DFT results

Ag-Sn compound Ag6Sn (space group R-3m, #166)
functional: DFT-r2SCAN
magnetic moment per formula unit: 0.00 μB

MgH2SO4F2 (space group P21/c, #14)
functional: r²SCAN+rVV10
net moment per formula unit: 0.00 μB

potassium lanthanum neptunium telluride K4La3NpTe8 (space group R-3m, #166)
functional: r²SCAN+rVV10
magnetic moment: 4.0 μB per formula unit

Hf-Fe compound Hf4Fe (space group I4/m, #87)
functional: DFT-PBEsol
magnetic moment per formula unit: 0.27 μB

strontium hafnium oxide Sr2Hf3O8 (space group C2/m, #12)
functional: DFT-r2SCAN
net magnetic moment per formula unit: 0.00 μB

Y-Mg-Al compound Y3Mg4Al2 (space group P-62m, #189)
functional: DFT-PBE
net moment per formula unit: 0.00 μB

Fe6Ge2Si (space group P-62m, #189)
functional: DFT-r2SCAN
magnetic moment: 13.16 μB per formula unit

Ba2Sc8Mg7Zr16C19 (space group R-3m, #166)
functional: DFT-r2SCAN
total magnetic moment: 0.00 μB/formula unit

RbGeVSe3 (space group P21/m, #11)
functional: r²SCAN+rVV10
total spin moment per formula unit: 2.00 μB

Rb2CaBr4 (space group I4/mmm)
functional: r²SCAN+rVV10
total spin moment: 0.00 μB/formula unit

Zr12MnAu3 (space group Fm-3)
functional: DFT-PBEsol
total spin moment: 0.00 μB/formula unit

Tc2O3F3 (space group R-3, #148)
functional: DFT-r2SCAN
total magnetic moment: 0.00 μB per formula unit

RbVTeO6 (space group P1)
functional: DFT-r2SCAN
remark: the magnetic order is undecided
total magnetic moment: 0.00 μB per formula unit

CsCuTe4 (space group P212121)
functional: r²SCAN+rVV10
total spin moment per formula unit: 0.00 μB

tantalum titanium oxide TaTi2O6 (space group P42/mnm, #136)
functional: r²SCAN+D3(BJ)-ATM
magnetic moment per formula unit: 1.00 μB

lithium bismuth ruthenium oxide LiBi2RuO6 (space group P21/c, #14)
functional: DFT-r2SCAN
total spin moment: 0.00 μB/formula unit